{"formula": "BaMo₄O₁₆P₂", "sg": "I-42m, No. 121", "case": "vacancy on the molybdenum sublattice", "xc": "r2SCAN with HSE06 band edges", "transition level above valence band (0/-1) [eV]": 1.45, "transition level below conduction band (0/-1) [eV]": 1.76, "transition level above valence band (-1/-2) [eV]": 1.64, "transition level below conduction band (-1/-2) [eV]": 1.57}